Calculated properties

crystal	space group	method	C_abs/V of a small sphere in water (400–700 nm) [μm²/μm³]	C_abs/V of a small sphere in water (700–1350 nm) [μm²/μm³]
tetragonal V6MnFe	P4/mmm	r2SCAN meta-GGA	9.5	3.9
Hf3Al4C6	R-3m	r2SCAN meta-GGA	14	6.7